Calculations on tetragonal LiSc3Ru2 [No. 123] with DFT-r2SCAN yield a λ at the reflectance dip of 420 nm and a reflectivity at the dip of 38 %.

With DFT-r2SCAN, we obtain for cubic GeV4Se4S4 [No. 216] a DOS at the Fermi level of 0.39 per eV per atom.

Calculations on hexagonal PtNi3Si2 [No. 187] (under 1.5 GPa) with SevenNet-0 (machine-learned potential) yield an average volume per atom of 12 Å³ per atom.

With r²SCAN+rVV10 shifted to the HSE06 gap, we obtain for Y2Bi4S9 [P-3c1] a calculated absorption edge offset above Eg of 0.37 eV, a threshold energy for direct absorption of 10 per micrometer of 2.86 eV, a 589 nm absorption coefficient due to k-conserving transitions of 0.00 per μm and a photovoltaic efficiency limit of a 0.5 μm film from direct optical transitions of 10.7 %.

Calculations on monoclinic Zn2SiAs3 [No. 8] with DFT-r2SCAN yield a mean Si-site bond distance (CN = 4) of 2.350 Å.

Calculations on the (001) surface of AgPdF5 [Immm] (ending in F over AgPdF3) with DFT-r2SCAN yield a work function of 8.4 eV.

Calculations on Zr4C2SSe [P-6m2] with MACE-MPA-0 (machine-learned potential) (remark: without LO-TO splitting) yield a maximum zone-center phonon frequency (no LO-TO splitting) of 463 1/cm.

With DFT-r2SCAN, we obtain for rhombohedral Sr3MgSn6 [No. 167] a calculated electronic band gap of 0.0 eV.

Calculations on Mg2GeS3 [P21/m] with HSE06+D3 yield a net magnetic moment μ of 0.0 μ_B/atom.

With r²SCAN+rVV10, we obtain for trigonal Sr2CaTe3 [No. 164] (at a temperature of 600 K) an ω at 50% κph accumulation of 55 1/cm and an ω at 90% κph accumulation of 92 1/cm.

With HISS, we obtain for orthorhombic TiRh2 [No. 65] a lowest optical-branch frequency at the BZ center (negative for an imaginary mode) of 95.35 1/cm.

Calculations on Y6CuSe3S2 [C2/m] with DFT-r2SCAN yield a real part ε1 of the complex permittivity for 633 nm light of -2.3 and an imaginary part of the dielectric function at 633 nm of 7.4.